We ran r2SCAN on Hf5ScSi4 in P4/m, tetragonal and found that its Bader partial charge averaged over Sc sites is 1.38 e, its Bader partial charge averaged over Hf sites is 1.12 e and its Bader partial charge averaged over Si sites is -1.74 e.
We ran r2SCAN+U on I6In2PuTl in R3, rhombohedral and found that its Bader partial charge averaged over Tl sites is 0.64 e, its Bader partial charge averaged over In sites is 0.67 e, its Bader partial charge averaged over Pu sites is 1.79 e and its Bader partial charge averaged over I sites is -0.63 e.
We ran r2SCAN+U on GaMnO6Ta in P4_2nm, tetragonal and found that its Bader partial charge averaged over Mn sites is 2.07 e, its Bader partial charge averaged over Ga sites is 2.05 e, its Bader partial charge averaged over Ta sites is 3.06 e and its Bader partial charge averaged over O sites is -1.20 e.
We ran r2SCAN on Au2Ga2MgSc in P-3m1, trigonal and found that its Bader partial charge averaged over Sc sites is 1.59 e, its Bader partial charge averaged over Mg sites is 1.62 e, its Bader partial charge averaged over Au sites is -1.61 e and its Bader partial charge averaged over Ga sites is 0.01 e.
We ran r2SCAN+rVV10 on Ba6Zn6ZrS14 in I4/mcm and found that its Bader partial charge averaged over Ba sites is 1.52 e, its Bader partial charge averaged over Zn sites is 0.92 e, its Bader partial charge averaged over Zr sites is 2.20 e and its Bader partial charge averaged over S sites is -1.20 e.
When Li3MnZr2Se6 in C2/m is calculated with r2SCAN, the Bader partial charge averaged over Li sites is 0.90 e, the Bader partial charge averaged over Mn sites is 1.17 e, the Bader partial charge averaged over Zr sites is 1.97 e and the Bader partial charge averaged over Se sites is -1.30 e.
When Ba2LaTi3O9 in Cmmm is calculated with r2SCAN+U, the Bader partial charge averaged over Ba sites is 1.56 e, the Bader partial charge averaged over La sites is 2.17 e, the Bader partial charge averaged over Ti sites is 2.27 e and the Bader partial charge averaged over O sites is -1.35 e.
We ran r2SCAN on HoNiSn in Pnma, orthorhombic and found that its Bader partial charge averaged over Ho sites is 1.54 e, its Bader partial charge averaged over Ni sites is -0.85 e and its Bader partial charge averaged over Sn sites is -0.69 e.
We ran r2SCAN+U on FeMgNaO12S3 in R-3, rhombohedral and found that its Bader partial charge averaged over Na sites is 0.91 e, its Bader partial charge averaged over Mg sites is 1.80 e, its Bader partial charge averaged over Fe sites is 2.09 e, its Bader partial charge averaged over S sites is 4.15 e and its Bader partial charge averaged over O sites is -1.44 e.
We ran r2SCAN+U on Ba2La3Cu2CmO10 in Amm2, orthorhombic and found that its Bader partial charge averaged over Ba sites is 1.55 e, its Bader partial charge averaged over La sites is 2.07 e, its Bader partial charge averaged over Cu sites is 1.01 e, its ⟨q_Bader⟩(Cm) is 2.06 e and its Bader partial charge averaged over O sites is -1.34 e.
We ran r2SCAN on Fe2Pd8Ti in C2/m, monoclinic and found that its Bader partial charge averaged over Ti sites is 1.59 e, its Bader partial charge averaged over Fe sites is 0.77 e and its Bader partial charge averaged over Pd sites is -0.39 e.
We ran r2SCAN on AlAu2Pd5 in I4/mmm, tetragonal and found that its Bader partial charge averaged over Pd sites is -0.32 e, its Bader partial charge averaged over Au sites is -0.11 e and its Bader partial charge averaged over Al sites is 1.81 e.
When C18H14BrNO in P2_1, monoclinic is calculated with r2SCAN+rVV10, the Bader partial charge averaged over C sites is 0.07 e, the Bader partial charge averaged over H sites is 0.09 e, the Bader partial charge averaged over O sites is -1.21 e, the Bader partial charge averaged over N sites is -1.34 e and the Bader partial charge averaged over Br sites is -0.07 e.
We ran r2SCAN on AuIn6Pd5 in Cmmm, orthorhombic and found that its Bader partial charge averaged over Pd sites is -0.60 e, its Bader partial charge averaged over Au sites is -0.83 e and its Bader partial charge averaged over In sites is 0.64 e.
When Al3CoGd3Ge2 in P-62m, hexagonal is calculated with r2SCAN, the Bader partial charge averaged over Gd sites is 1.39 e, the Bader partial charge averaged over Co sites is -2.10 e, the Bader partial charge averaged over Al sites is 0.67 e and the Bader partial charge averaged over Ge sites is -2.04 e.
When Ag2GaSe3 in Cc, monoclinic is calculated with r2SCAN+rVV10, the Bader partial charge averaged over Ag sites is 0.36 e, the Bader partial charge averaged over Ga sites is 1.06 e and the Bader partial charge averaged over Se sites is -0.59 e.
When Mg3Sn(CO3)4 in R32 is calculated with r2SCAN, the Bader partial charge averaged over Mg sites is 1.79 e, the Bader partial charge averaged over Sn sites is 1.58 e, the Bader partial charge averaged over C sites is 2.39 e and the Bader partial charge averaged over O sites is -1.38 e.
When Bi5O7(NO3) in P21/c is calculated with r2SCAN, the Bader partial charge averaged over Bi sites is 1.92 e, the Bader partial charge averaged over N sites is 0.88 e and the Bader partial charge averaged over O sites is -1.05 e.
When HgZn2NpO6 in P-1 is calculated with r2SCAN, the Bader partial charge averaged over Hg sites is 1.02 e, the Bader partial charge averaged over Zn sites is 1.36 e, the Bader partial charge averaged over Np sites is 2.86 e and the Bader partial charge averaged over O sites is -1.10 e.
When Ca2GeN2 in Cmce, orthorhombic is calculated with r2SCAN, the Bader partial charge averaged over Ca sites is 1.46 e, the Bader partial charge averaged over Ge sites is 0.65 e and the Bader partial charge averaged over N sites is -1.78 e.
When GaRh4Sn3Sr2 in P-4m2, tetragonal is calculated with r2SCAN, the Bader partial charge averaged over Sr sites is 1.41 e, the Bader partial charge averaged over Rh sites is -0.95 e, the Bader partial charge averaged over Ga sites is 0.25 e and the Bader partial charge averaged over Sn sites is 0.24 e.
We ran r2SCAN+U on CoFeMg30O32 in P4/mmm, tetragonal and found that its Bader partial charge averaged over Mg sites is 1.74 e, its Bader partial charge averaged over Co sites is 1.32 e, its Bader partial charge averaged over Fe sites is 1.39 e and its Bader partial charge averaged over O sites is -1.72 e.
We ran r2SCAN+rVV10 on Rb2N2Te in C2/c and found that its Bader partial charge averaged over Rb sites is 0.79 e, its Bader partial charge averaged over N sites is -0.09 e and its Bader partial charge averaged over Te sites is -1.39 e.
When Li2Ca3Al in P-3m1 is calculated with r2SCAN, the Bader partial charge averaged over Ca sites is 1.16 e and the Bader partial charge averaged over Al sites is -3.49 e.
When Au3Pd2Y in Imm2, orthorhombic is calculated with r2SCAN, the Bader partial charge averaged over Y sites is 1.90 e, the Bader partial charge averaged over Pd sites is -0.30 e and the Bader partial charge averaged over Au sites is -0.43 e.
When Ir4SrZn8 in I4/mmm, tetragonal is calculated with r2SCAN, the Bader partial charge averaged over Sr sites is 1.36 e, the Bader partial charge averaged over Ir sites is -1.00 e and the Bader partial charge averaged over Zn sites is 0.33 e.
We ran r2SCAN on SnY6Zn5 in Immm, orthorhombic and found that its Bader partial charge averaged over Y sites is 1.47 e, its Bader partial charge averaged over Zn sites is -1.40 e and its Bader partial charge averaged over Sn sites is -1.85 e.
We ran r2SCAN+rVV10 on Cs4ScNp3S8 in R-3m and found that its Bader partial charge averaged over Cs sites is 0.78 e, its Bader partial charge averaged over Sc sites is 1.89 e, its Bader partial charge averaged over Np sites is 1.88 e and its Bader partial charge averaged over S sites is -1.33 e.
When wurtzite Ge0.5Si0.5 in P6_3mc, hexagonal is calculated with r2SCAN, the Bader partial charge averaged over Ge sites is -0.35 e and the Bader partial charge averaged over Si sites is 0.35 e.
When KSe4Tl2V in I-42m, tetragonal is calculated with r2SCAN+rVV10, the Bader partial charge averaged over K sites is 0.82 e, the Bader partial charge averaged over Tl sites is 0.54 e, the Bader partial charge averaged over V sites is 1.43 e and the Bader partial charge averaged over Se sites is -0.83 e.
When FeSb4 in C222_1, orthorhombic is calculated with r2SCAN, the Bader partial charge averaged over Fe sites is -0.01 e and the Bader partial charge averaged over Sb sites is 0.00 e.
When PrZn in Pm-3m, cubic is calculated with r2SCAN, the Bader partial charge averaged over Pr sites is 1.10 e and the Bader partial charge averaged over Zn sites is -1.10 e.